Computed values

With r2SCAN, we obtain for AgGa4Rh5 (P4/mmm) a n(Ga 4p) per atom summed over filled states of 2.0 and a centroid of the occupied Ga 4p PDOS (E_F = 0) of -4.53 eV.
With r2SCAN+U, we obtain for CrLi2O2 (Immm) a n(Cr 3d) per atom summed over filled states of 4.4, a mean energy of the filled chromium 3d states measured from the valence band edge of -1.42 eV, a n(O 2p) per atom summed over filled states of 5.3 and a mean energy of the filled oxygen 2p states measured from the valence band edge of -3.60 eV.
With r2SCAN, we obtain for Co7Ir (Fm-3m) a n(Co 3d) per atom summed over filled states of 7.7, a centroid of the occupied Co 3d PDOS (E_F = 0) of -2.96 eV, a n(Ir 5d) per atom summed over filled states of 8.1 and a centroid of the occupied Ir 5d PDOS (E_F = 0) of -3.85 eV.
With r2SCAN, we obtain for CoCrFeNi (Pm) a n(Cr 3d) per atom summed over filled states of 5.0, a centroid of the occupied Cr 3d PDOS (E_F = 0) of -2.63 eV, a n(Fe 3d) per atom summed over filled states of 6.7, a centroid of the occupied Fe 3d PDOS (E_F = 0) of -3.07 eV, a n(Co 3d) per atom summed over filled states of 7.8 and a centroid of the occupied Co 3d PDOS (E_F = 0) of -2.57 eV.
With r2SCAN+rVV10, we obtain for Te2Ti3 (I4/mmm) a n(Ti 3d) per atom summed over filled states of 2.9, a centroid of the occupied Ti 3d PDOS (E_F = 0) of -1.53 eV, a n(Te 5s) per atom summed over filled states of 1.8, a centroid of the occupied Te 5s PDOS (E_F = 0) of -12.07 eV, a n(Te 5p) per atom summed over filled states of 4.4 and a centroid of the occupied Te 5p PDOS (E_F = 0) of -3.73 eV.
Calculations on KO4SrV (Pnma) with r2SCAN yield a n(K 3p) per atom summed over filled states of 6.0, a mean energy of the filled potassium 3p states measured from the valence band edge of -11.42 eV, a n(V 3d) per atom summed over filled states of 3.0, a mean energy of the filled vanadium 3d states measured from the valence band edge of -2.71 eV, a n(O 2p) per atom summed over filled states of 5.0 and a mean energy of the filled oxygen 2p states measured from the valence band edge of -1.63 eV.
Calculations on LaPdScTe3 (P21/m) with r2SCAN+rVV10 yield a n(La 5d) per atom summed over filled states of 2.0, a n(La 4f) per atom summed over filled states of 0.2, a centroid of the occupied La 4f PDOS (E_F = 0) of -2.04 eV, a n(Pd 4d) per atom summed over filled states of 9.4, a centroid of the occupied Pd 4d PDOS (E_F = 0) of -2.63 eV and a n(Sc 3d) per atom summed over filled states of 1.8.
With r2SCAN, we obtain for AuSe2Y (P-421m) a n(Y 4d) per atom summed over filled states of 1.9, a n(Au 5d) per atom summed over filled states of 9.7, a mean energy of the filled gold 5d states measured from the valence band edge of -3.48 eV, a n(Se 4p) per atom summed over filled states of 4.7 and a mean energy of the filled selenium 4p states measured from the valence band edge of -2.88 eV.
With r2SCAN, we obtain for TaPtGe (Pnma) a n(Ge 4p) per atom summed over filled states of 3.0 and a centroid of the occupied Ge 4p PDOS (E_F = 0) of -4.95 eV.
Calculations on La2RhAuC (P4/mmm) with r2SCAN yield a n(La 5d) per atom summed over filled states of 2.0, a centroid of the occupied La 5d PDOS (E_F = 0) of -2.60 eV, a n(La 4f) per atom summed over filled states of 0.2, a centroid of the occupied La 4f PDOS (E_F = 0) of -2.24 eV, a n(Rh 4d) per atom summed over filled states of 8.0 and a centroid of the occupied Rh 4d PDOS (E_F = 0) of -2.94 eV.
Calculations on SbSc6Se3 (P21/m) with r2SCAN yield a n(Se 4p) per atom summed over filled states of 4.7 and a centroid of the occupied Se 4p PDOS (E_F = 0) of -5.06 eV.
With r2SCAN+rVV10, we obtain for CeI8PbTl2 (P2/m) a n(Tl 6s) per atom summed over filled states of 1.9, a mean energy of the filled thallium 6s states measured from the valence band edge of -4.03 eV, a n(Tl 6p) per atom summed over filled states of 1.0, a n(Pb 6s) per atom summed over filled states of 2.0, a mean energy of the filled lead 6s states measured from the valence band edge of -7.21 eV and a n(Pb 6p) per atom summed over filled states of 1.6.
With r2SCAN, we obtain for AcNRhSi (P4/nmm) a n(Si 3p) per atom summed over filled states of 2.2, a centroid of the occupied Si 3p PDOS (E_F = 0) of -4.27 eV, a n(N 2p) per atom summed over filled states of 4.0 and a centroid of the occupied N 2p PDOS (E_F = 0) of -3.67 eV.
With r2SCAN, we obtain for Y3RhIr2ZnIn2 (Amm2) a n(Zn 3d) per atom summed over filled states of 9.9, a centroid of the occupied Zn 3d PDOS (E_F = 0) of -7.11 eV, a n(In 5s) per atom summed over filled states of 1.2, a centroid of the occupied In 5s PDOS (E_F = 0) of -6.16 eV, a n(In 5p) per atom summed over filled states of 2.1 and a centroid of the occupied In 5p PDOS (E_F = 0) of -2.96 eV.
With r2SCAN+rVV10, we obtain for C11H9F2N3O (P-1) a n(N 2p) per atom summed over filled states of 3.5, a mean energy of the filled nitrogen 2p states measured from the valence band edge of -3.73 eV, a n(F 2p) per atom summed over filled states of 5.3 and a mean energy of the filled fluorine 2p states measured from the valence band edge of -5.71 eV.
Calculations on GaIr4Nb5 (P4/mmm) with r2SCAN yield a n(Nb 4d) per atom summed over filled states of 4.2, a centroid of the occupied Nb 4d PDOS (E_F = 0) of -2.60 eV, a n(Ir 5d) per atom summed over filled states of 7.9, a centroid of the occupied Ir 5d PDOS (E_F = 0) of -3.23 eV, a n(Ga 4s) per atom summed over filled states of 1.0 and a centroid of the occupied Ga 4s PDOS (E_F = 0) of -6.98 eV.
Calculations on Au3Ba2Ge4Mg (P-4m2) with r2SCAN yield a n(Ge 4p) per atom summed over filled states of 3.4 and a centroid of the occupied Ge 4p PDOS (E_F = 0) of -2.59 eV.
With r2SCAN+rVV10, we obtain for AlCeS4Tl (P21/m) a n(Al 3p) per atom summed over filled states of 1.6, a n(S 3p) per atom summed over filled states of 4.6 and a mean energy of the filled sulfur 3p states measured from the valence band edge of -2.09 eV.
Calculations on CoSiZn2 (P63/mmc) with r2SCAN yield a n(Co 3d) per atom summed over filled states of 8.2, a centroid of the occupied Co 3d PDOS (E_F = 0) of -1.81 eV, a n(Zn 3d) per atom summed over filled states of 10, a centroid of the occupied Zn 3d PDOS (E_F = 0) of -7.53 eV, a n(Si 3p) per atom summed over filled states of 3.5 and a centroid of the occupied Si 3p PDOS (E_F = 0) of -4.11 eV.
With r2SCAN, we obtain for Al3BaCo2 (Cmcm) a n(Ba 5p) per atom summed over filled states of 5.9, a centroid of the occupied Ba 5p PDOS (E_F = 0) of -13.51 eV, a n(Co 3d) per atom summed over filled states of 7.9, a centroid of the occupied Co 3d PDOS (E_F = 0) of -2.17 eV, a n(Al 3p) per atom summed over filled states of 2.5 and a centroid of the occupied Al 3p PDOS (E_F = 0) of -2.89 eV.
Calculations on Ag4CaY3 (P4/mmm) with r2SCAN yield a n(Y 4d) per atom summed over filled states of 2.2, a centroid of the occupied Y 4d PDOS (E_F = 0) of -1.78 eV, a n(Ag 4d) per atom summed over filled states of 9.8 and a centroid of the occupied Ag 4d PDOS (E_F = 0) of -5.14 eV.
With r2SCAN, we obtain for Sn7Y3 (Cmmm) a n(Y 4d) per atom summed over filled states of 2.2, a centroid of the occupied Y 4d PDOS (E_F = 0) of -2.50 eV, a n(Sn 5s) per atom summed over filled states of 1.5, a centroid of the occupied Sn 5s PDOS (E_F = 0) of -7.21 eV, a n(Sn 5p) per atom summed over filled states of 2.6 and a centroid of the occupied Sn 5p PDOS (E_F = 0) of -2.90 eV.
With r2SCAN, we obtain for Ru2SbSc (Fm-3m) a n(Sb 5p) per atom summed over filled states of 3.2 and a centroid of the occupied Sb 5p PDOS (E_F = 0) of -5.52 eV.
Calculations on FeMn3Ni2O24P6 (P1) with r2SCAN+U yield a n(P 3p) per atom summed over filled states of 1.0, a mean energy of the filled phosphorus 3p states measured from the valence band edge of -6.11 eV, a n(O 2p) per atom summed over filled states of 5.1 and a mean energy of the filled oxygen 2p states measured from the valence band edge of -3.93 eV.
Calculations on C16H13Cl (P-1) with r2SCAN+rVV10 yield a n(C 2p) per atom summed over filled states of 3.1, a n(H 1s) per atom summed over filled states of 0.7, a mean energy of the filled hydrogen 1s states measured from the valence band edge of -5.92 eV, a n(Cl 3p) per atom summed over filled states of 5.1 and a mean energy of the filled chlorine 3p states measured from the valence band edge of -3.44 eV.
With r2SCAN, we obtain for Mg2PdSn (Pmmn) a n(Pd 4d) per atom summed over filled states of 9.5, a centroid of the occupied Pd 4d PDOS (E_F = 0) of -3.30 eV, a n(Sn 5s) per atom summed over filled states of 1.7, a centroid of the occupied Sn 5s PDOS (E_F = 0) of -7.80 eV, a n(Sn 5p) per atom summed over filled states of 3.8 and a centroid of the occupied Sn 5p PDOS (E_F = 0) of -3.25 eV.
With r2SCAN, we obtain for O3PbZr (R-3c) a n(O 2p) per atom summed over filled states of 4.9 and a mean energy of the filled oxygen 2p states measured from the valence band edge of -2.30 eV.
With r2SCAN+U, we obtain for YCrUO6 (P-31c) a n(Y 4d) per atom summed over filled states of 1.0, a mean energy of the filled yttrium 4d states measured from the valence band edge of -3.45 eV, a n(Cr 3d) per atom summed over filled states of 4.1, a mean energy of the filled chromium 3d states measured from the valence band edge of -2.08 eV, a n(U 6d) per atom summed over filled states of 1.7 and a mean energy of the filled uranium 6d states measured from the valence band edge of -4.21 eV.
Calculations on BaGePd2 (R-3m) with r2SCAN yield a n(Ba 5p) per atom summed over filled states of 6.0, a centroid of the occupied Ba 5p PDOS (E_F = 0) of -13.89 eV, a n(Pd 4d) per atom summed over filled states of 9.4, a centroid of the occupied Pd 4d PDOS (E_F = 0) of -3.18 eV, a n(Ge 4s) per atom summed over filled states of 1.5 and a centroid of the occupied Ge 4s PDOS (E_F = 0) of -8.89 eV.
Calculations on AgGeIrO6 (C2/c) with r2SCAN yield a n(Ir 5d) per atom summed over filled states of 6.1, a centroid of the occupied Ir 5d PDOS (E_F = 0) of -5.05 eV, a n(O 2p) per atom summed over filled states of 4.8 and a centroid of the occupied O 2p PDOS (E_F = 0) of -3.76 eV.
Calculations on CSc8Se3Te4 (R-3m) with r2SCAN yield a n(Te 5p) per atom summed over filled states of 4.7, a centroid of the occupied Te 5p PDOS (E_F = 0) of -3.86 eV, a n(Se 4p) per atom summed over filled states of 4.7 and a centroid of the occupied Se 4p PDOS (E_F = 0) of -5.20 eV.
Calculations on FeIr5 (Cm) with r2SCAN yield a n(Fe 3d) per atom summed over filled states of 6.5, a centroid of the occupied Fe 3d PDOS (E_F = 0) of -3.48 eV, a n(Ir 5d) per atom summed over filled states of 7.9 and a centroid of the occupied Ir 5d PDOS (E_F = 0) of -3.94 eV.